Calculated properties

| Crystal | Symmetry | System | Functional | Remark | Result |
|---|---|---|---|---|---|
| CBr2Se4 | Pna21 | - | DFT (LDA) | doubtful: it relaxed to a cell whose proportions differ from the given one's by over 8% | calculated band gap Eg 1.0 eV |
| MnO6Pd3 | Cmmm, #65 | - | PBEsol+U | - | εs 23 |
| tetragonal Br5CsPb2 | - | - | LAK | - | effective isotropic shear modulus μ 9.02 GPa; tensile modulus (isotropic) 22.9 GPa; aggregate Poisson's ratio 0.268; elastic stiffness constant C11 31.7 GPa; elastic stiffness constant C12 20.2 GPa; elastic stiffness constant C13 9.0 GPa |
| AuCd | P2_13, #198 | (110) face | DFT-r2SCAN | - | surface energy 0.8 J m⁻² |
| Al4Pt3RhY2 | P-4m2, #115 | - | DFT-r2SCAN | - | interband imaginary permittivity ε″ at 3 eV 7.5; interband imaginary permittivity ε″ at 5 eV 6.8 |
| zircon-type ZrSiO4 | - | N_O-La_Zr | DFT-r2SCAN | La_Zr–N_O(+3) may not be converged; the host may rearrange around La_Zr–N_O(+3) | (+3/+1) defect level above the top of the valence band 0.39 eV |
| I6In2LiPu | R3, #146 | - | r2SCAN+U | - | modulus of the Pu atomic spin moment with SO coupling 4.76 Bohr magnetons; total spin magnetic moment with spin-orbit coupling 4.86 μB per formula unit |
| AsBaCu | P-6m2, #187 | p-type transport | HSE06 + spin-orbit coupling | - | maximum S²σ/τ at 300 K for abs(S) ≥ 100 μV/K 4.3 ×10¹⁰ W/(m K² s); maximum S²σ/τ at 600 K for abs(S) ≥ 100 μV/K 16 ×10¹⁰ W/(m K² s) |
| CoScSn | Pnma, #62 | - | DFT-r2SCAN | - | μ0M 0.00 T; absolute spin polarisation at the Fermi level 0.00 %; ferromagnetic stabilization energy relative to the lowest competing magnetic order -64 meV per magnetic atom |
| LuO3Ti | Cc, #9 | - | r2SCAN+U | - | ρ 7.36 g/cc |
| Cu3V2O8 | P-1 | - | optB86b-vdW | - | total magnetic moment per atom 0.2 μ_B/atom |
| MnTe4Ti | P-3m1, #164 | +3% equibiaxial strain in (0001) | DFT (LDA) | - | volume 24 Å³/atom |